Calculated properties

formula  space group  case  theory  remark  result
CuGaAl6  P4/mmm  -  r2SCAN meta-GGA  -  bulk modulus 94 GPa
Sc2MgMo  Pmmm  -  r2SCAN meta-GGA  -  imaginary dielectric function ε_2 (interband only) at 3 eV 13; imaginary dielectric function ε_2 (interband only) at 5 eV 6.5
Rb2Te5  C2/m  hole carriers  r2SCAN+SOC  The undoped crystal's own electrons and holes change the coefficient by 10 μV/K or more up to 10¹⁸ per cm³ at 600 K and up to 10¹⁹ at 900 K, and the second set's often at heavier doping and lower temperature too. Those values, of which some even have their sign reversed, hang on the gap, and on giving electrons and holes the same relaxation time. r2SCAN usually makes a gap too narrow. HSE06 gives these bands a gap of 0.76 eV  absolute Seebeck coefficient S(T = 300 K) at doping level N = 1e+18 cm⁻³ 385 uV/K; absolute Seebeck coefficient S(T = 300 K) at doping level N = 1e+19 cm⁻³ 197 uV/K; absolute Seebeck coefficient S(T = 300 K) at doping level N = 1e+20 cm⁻³ 67 uV/K; absolute Seebeck coefficient S(T = 300 K) at doping level N = 1e+21 cm⁻³ 56 uV/K
Rh2NiSe6  C2/m  -  HSE06 hybrid DFT  -  electronic density of states near the Fermi level (within about 0.2 eV) 0.211 states/eV per atom
Pd3P2S8  P-3m1  Cl on S's site, site 2d at 1/3 2/3 0.6  r2SCAN+rVV10 with HSE06 band edges  further charges may be stable  zero-phonon transition energy for hole capture by the q = -1 defect 1.82 eV; reorganisation energy λ for hole capture by a centre of charge -1 0.59 eV; average phonon energy for hole capture in charge state -1 26 meV; lower bound on the Huang–Rhys factor S for hole capture in charge state -1 23.3; crossing-point barrier for nonradiative multiphonon hole capture by the center in charge state -1 0.63 eV; E_em (radiative h⁺ capture, initial charge -1) 1.22 eV
magnesium sesquicarbide  C2/m  P atom occupying a C lattice site (P_C), site 4i at 0.2 0 0.24  r2SCAN with HSE06 band edges  further charges may be stable  300 K emission peak width (FWHM) for capture of a VBM hole by the -1 charge state 0.53 eV
ordered BaGa0.5Al0.5  R3m  -  DFT (PBEsol)  -  lowest optical phonon frequency at Γ (imaginary shown as negative) 52.11 cm⁻¹
FeAgGa  P4/nmm  -  r2SCAN meta-GGA  -  bulk modulus 118 GPa